{"formula": "Zn₃Cu₂Hf", "sg": "P6₃/mmc", "xc": "r²SCAN", "single-crystal elastic constant C11 [GPa]": 194, "single-crystal elastic constant C12 [GPa]": 98.9, "single-crystal elastic constant C13 [GPa]": 88.8, "single-crystal elastic constant C33 [GPa]": 194, "single-crystal elastic constant C44 [GPa]": 49.9}
{"formula": "AlZnON", "sg": "Pmc2₁", "case": "O vacancy (V_O)", "xc": "r2SCAN with HSE06 band edges", "remark": "further charges may be stable", "double donor level (2+/+) above E_v [eV]": 1.44, "double donor level (2+/+) below E_c [eV]": 2.00, "donor level (+/0) above E_v [eV]": 1.45, "donor level (+/0) below E_c [eV]": 1.99}
{"formula": "NiScF6", "sg": "R-3", "xc": "r2SCAN+U", "distance to the convex hull [meV atom⁻¹]": 31, "volumetric mass density [g/cc]": 3.48}
{"formula": "CsAgBiF6", "sg": "P1", "xc": "r2SCAN shifted to the HSE06 gap", "n (λ = 589 nm, E at 23° to a)": 1.59, "refractive index at 589 nm for light polarized at 30° to b": 1.72, "n at 589 nm along the indicatrix axis 54° from the crystallographic c axis": 1.76}
{"formula": "MgK₄H₆", "sg": "P4/mnc", "xc": "r²SCAN", "distance to the convex hull [meV atom⁻¹]": 58, "atomization energy per atom [eV/atom]": 2.01, "volumetric mass density [g/cc]": 1.45}
{"formula": "SnMoO₄", "sg": "P2₁3", "case": "(001) biaxial strain, ε = +3%", "xc": "GGA-PBEsol", "lowest optical-branch frequency at the BZ center (negative for an imaginary mode) [cm-1]": 36.13, "ε_∞ (isotropic average)": 4.516, "zero-frequency electronic refractive index (directional average)": 2.125}
{"formula": "InCu₄Sb", "sg": "F4̄3m", "xc": "r²SCAN", "N(E_F) with SOC [per eV per atom]": 0.33}
{"formula": "Lu₃Li₃Se₅S", "sg": "Cm", "xc": "r²SCAN", "transverse wave speed c_T in a polycrystalline solid [km/s]": 2.215, "Debye temperature derived from elastic moduli [K]": 262.0}
{"formula": "NiDy₂As₂", "sg": "P6₃/mmc", "xc": "HSE", "remark": "4f levels left out", "theoretical electronic band gap [eV]": 0.0}
{"formula": "Lu₂Ge₂O₇", "sg": "P4₃2₁2", "xc": "r2SCAN+D3(BJ)-ATM", "static dielectric constant κ": 11}
{"formula": "Al₄NbEr", "sg": "F4̄3m", "xc": "GGA-PBEsol", "volumetric mass density [g/cc]": 5.851, "average nearest-neighbor distance [Å]": 2.791, "cell parameter a [Å]": 7.476, "Er-site bond length averaged over the 16 nearest neighbours [Å]": 3.134}
{"formula": "C₂₃H₂₄Cl₂CoN₅O₂P", "sg": "P1", "xc": "r2SCAN+rVV10", "volume per atom [Å³/atom]": 10}
{"formula": "Rb2Tl3InCl6", "sg": "C2/m", "xc": "r2SCAN+SOC", "SOC-induced valence-band spin splitting [meV]": 0.00, "spin-splitting parameter α of the valence band [eV Å]": 0.00, "spin splitting of the conduction band [meV]": 0.00, "linear spin-splitting coefficient of the conduction band [eV Å]": 0.00}
{"formula": "Ru₃Co", "sg": "P6̄m2", "case": "(0001)-oriented surface, terminated by Co over Ru", "xc": "r²SCAN", "WF [eV]": 4.5}
{"formula": "Gd3CI3", "sg": "P21/m", "case": "(100) surface, ending in 2 I over Gd", "xc": "r2SCAN+rVV10", "γ_surf [J/m^2]": 0.3}
{"formula": "ordered Sn₀.₅Ge₀.₅Se₂", "sg": "P4̄2c", "case": "at a temperature of 300 K", "xc": "r2SCAN+rVV10", "100 × F_cubic/F_harmonic at classical thermal displacements": 18, "four-phonon share of heat-carrying phonon scattering in per cent": 14, "tunnelling contribution as a percentage of thermal conductivity": 8}
{"formula": "Al₃P₂As", "sg": "P3m1", "xc": "LDA", "lowest optical-branch frequency at the BZ center (negative for an imaginary mode) [cm-1]": 76.02}
{"formula": "PdHg₂AgF₈", "sg": "P2/m", "xc": "r²SCAN", "average volume of silver atoms by Bader partitioning [Å³]": 19.9, "average volume of mercury atoms by Bader partitioning [Å³]": 18.8, "average volume of palladium atoms by Bader partitioning [Å³]": 12.6, "average volume of fluorine atoms by Bader partitioning [Å³]": 14.0}
{"formula": "LaFeO₃(100) covered by Ca(110)", "xc": "r2SCAN+rVV10", "remark": "this method failed a lab check: work of separation", "work of separation W_sep [J/m^2]": 2.36}
{"formula": "ordered YTe₀.₂₅S₀.₇₅", "sg": "P6₃/mmc", "xc": "r²SCAN", "unscreened Drude plasma energy [eV]": 2.58, "lowest principal unscreened plasma frequency [eV]": 1.64, "lowest plasmon frequency [eV]": 17.50, "negative of the ratio of the real to the imaginary part of the permittivity at 633 nm": 1.6, "solar absorptivity of the opaque material [%]": 37, "T_lum (film thickness 10 nm) [%]": 61}
{"formula": "Nb₃Te", "sg": "Pm3̄n", "xc": "PBEsol+SOC", "temperature coefficient of resistance (TCR) at room temperature [% per K]": 0.37, "volume resistivity at 77 K [μΩ cm]": 4.5, "ρ_wire (8 nm, 300 K, best of three axes) [μΩ cm]": 49, "electronic mean free path λ at room temperature weighted by contribution to the current [nm]": 4.1, "τ_Drude (300 K) [fs]": 7.4, "electronic thermal conductivity LσT at room temperature (Wiedemann–Franz) [W/(m·K)]": 23}
{"formula": "Fe₂HgCsCl₈", "sg": "C2", "xc": "r2SCAN+U+rVV10", "theoretical band-gap energy (incl. SOC) [eV]": 0.00}
{"formula": "crystalline Mo₃ZrN₄/ZrO₂ gate stack, interfacial oxygen 7 nm⁻²", "xc": "r²SCAN", "remark": "a learned potential made the glass; this method failed its lab check", "WF_eff [eV]": 3.816}
{"formula": "calcite-type GaBO₃", "case": "at a temperature of 600 K", "xc": "r²SCAN", "lattice component of thermal conductivity (κ_l) [W/(m·K)]": 8.2, "phonon thermal conductivity of the isotopically pure crystal [W/(m·K)]": 8.4, "lattice thermal conductivity at a crystallite size of 100 nm [W/(m·K)]": 6.5, "lattice thermal diffusivity (D_lat) [mm²/s]": 2.0, "isochoric heat capacity Cv [MJ/(m³ K)]": 4.05, "anharmonic phonon linewidth as a percentage of phonon frequency (weighted by heat capacity)": 2.4}